Simulation summary

HSE06 on a learned potential's paths gives Ga vacancy (Va_Ga) diffusion in zinc-blende GaN (space group F-43m, no. 216) (ion charge: 3, path: the easiest) a migration barrier of 2.13 eV.
r2SCAN gives alpha-Ta5Si3 (space group I4/mcm) (remark: metallic, and in good metals electrons carry most of the heat) an electronic thermal conductivity from the Wiedemann–Franz law at 300 K of 9.9 W/m-K, a Pugh's ratio B/G of 1.81, a vl of 5.48 km s⁻¹, a shear-wave speed cs of 3.10 km s⁻¹, a Debye velocity of 3.44 km s⁻¹, a Debye temperature of 409 K and a glass limit of κ_lat of 1.0 W/m-K.
PBEsol predicts that SrLaAgSn (space group F-43m, no. 216) has a lowest ω_opt(Γ) (< 0 if imaginary) of 58.45 1/cm, a dimensionless electron–phonon coupling λel-ph of 0.225 and an electronic MFP λe (T = 300 K) of 17.66 nm.
PBEsol predicts that Sr2Cu3O5 (space group Cmmm, no. 65) has a density of electronic states g(E) within roughly 0.2 eV on either side of the Fermi level of 0.316 states/eV per atom.
r2SCAN predicts that Hf2VZn (space group P4/mmm, no. 123) has a Hf 5d projected DOS at the Fermi level (states/eV per Hf atom) of 0.42, a V 3d projected DOS at the Fermi level (states/eV per V atom) of 0.35 and a Zn 3d projected DOS at the Fermi level (states/eV per Zn atom) of 0.008.
r2SCAN+rVV10 gives Sn4SbP2 (space group R-3m, no. 166) a density of states at the Fermi level of 0.26 per eV per atom.
r2SCAN gives the (011) surface of Sc3Ir4Al (space group Pmmm) (ending in half a plane of IrAl over ScIr) a work function of 3.92 eV.
r2SCAN predicts that Ti3CrIr2 (space group P4/mmm, no. 123) has a density of states at the Fermi level of 0.54 per eV per atom.